Calculations on intermetallic ScTaAg8 in P4/m with MACE-MPA-0 (machine-learned potential) yield a volume of the unit cell (10 atoms) of 179.0 Å³.
With PET-OMat-S+D3(BJ) (machine-learned potential), we obtain for scandium(III) iodide (ScI3) in R-3 a volume of the unit cell (hexagonal axes) of 892.1 Å³, a number of formula units Z of 6 and a volume per atom of 37.17 Å³.
Calculations on chalcopyrite MgGeSb2 with DFT (r2SCAN) yield a volume of the unit cell (16 atoms) of 503.0 Å³ and a volume per atom of 31.44 Å³.
Calculations on scandium aluminum gallium arsenide (ScAl6GaAs8) in P3m1 with hybrid DFT (HSE06) yield a volume of the unit cell (16 atoms) of 376.6 Å³.
Calculations on scandium gallium indium nitride (ScGaIn2N4) in P-42m with DFT (PBE) yield a volume of the unit cell of 118.2 Å³ and a number of formula units Z of 1.
With DFT (r2SCAN), we obtain for Mg2Au9 in C2/m a volume of the unit cell (22 atoms) of 381.7 Å³ and a volume per atom of 17.35 Å³.
Calculations on yttrium aluminum nitride (YAl2N3) in Cmc2_1 with MACE-MPA-0 (machine-learned potential) yield a volume of the unit cell of 304.1 Å³ and a number of atoms in the cell of 24.
Calculations on beryllium lanthanum yttrium oxide (Be2LaYO5) in Cc with DFT (PBEsol) yield a volume of the unit cell of 385.6 Å³ and a number of atoms in the cell of 36.
Calculations on Li2CrN2 in Ibam with DFT (r2SCAN) yield a volume of the unit cell (Z = 4) of 205.2 Å³.
With DFT (PBE), we obtain for scandium lead hafnium oxide (Sc2PbHfO6) in Pmn2_1 a volume of the unit cell of 255.0 Å³, a number of atoms in the cell of 20 and a volume per atom of 12.75 Å³.
Calculations on intermetallic CoPt2NiAl4 in Pm with DFT (PBEsol) yield a volume of the unit cell (Z = 1) of 105.1 Å³.
With optB88-vdW, we obtain for Ga2BAs2Sb in I-4m2 a volume of the unit cell (12 atoms) of 270.7 Å³.
Calculations on TaWGe2Si2 in Cmmm with DFT (r2SCAN) yield a volume of the unit cell (Z = 2) of 176.8 Å³ and a volume per atom of 14.73 Å³.
Calculations on lithium zinc silicide (Li2ZnSi) in P6_3/mmc with rVV10 yield a volume of the unit cell of 127.2 Å³, a number of atoms in the cell of 8 and a volume per atom of 15.90 Å³.
With DFT (r2SCAN), we obtain for intermetallic Mg3Sc4Cu in P4/mmm a volume of the unit cell of 174.3 Å³, a number of formula units Z of 1 and a volume per atom of 21.79 Å³.
With DFT (r2SCAN), we obtain for YLuLa6O2 in Pmma a volume of the unit cell of 554.9 Å³, a number of formula units Z of 2 and a volume per atom of 27.74 Å³.
With DFT (LDA), we obtain for ZrMoGe4 in Cmmm a volume of the unit cell (12 atoms) of 192.4 Å³.
With DFT (r2SCAN), we obtain for indium aluminum gallium nitride (InAl4GaN6) in Cm a volume of the unit cell of 271.2 Å³ and a number of formula units Z of 2.
Calculations on ordered TiS1.5Te0.5 in P3m1 with r²SCAN+rVV10 yield a volume of the unit cell of 127.3 Å³ and a number of atoms in the cell of 6.
Calculations on GaAl3As4 in P-4m2 with r²SCAN+rVV10 yield a volume of the unit cell of 181.4 Å³, a number of formula units Z of 1 and a volume per atom of 22.67 Å³.
With SevenNet-l3i5 (machine-learned potential), we obtain for zinc-blende gallium(III) antimonide in F-43m a volume of the unit cell (8 atoms) of 234.5 Å³.
With DFT (PBE), we obtain for ScAgTe2 in R3m a volume of the unit cell (hexagonal axes) of 358.6 Å³, a number of atoms in the cell of 12 and a volume per atom of 29.88 Å³.
With r²SCAN+U, we obtain for nickel(I) fluoride (NiF) in P4_2/mmc a volume of the unit cell (Z = 2) of 49.32 Å³.
With DFT (r2SCAN), we obtain for Ge5Si in Imm2 a volume of the unit cell (12 atoms) of 267.7 Å³ and a volume per atom of 22.31 Å³.